{"formula": "ZnMgS2", "sg": "I-42d", "xc": "DFT-HSE06", "minimum vertical separation between the two lowest conduction bands near the CBM (HSE06, up to 5 eV) [eV]": 0.56}